Calculated properties

## RhZnIn2 (space group P63/mmc)
r²SCAN results
average imaginary part of the interband relative permittivity (800–2500 nm): 18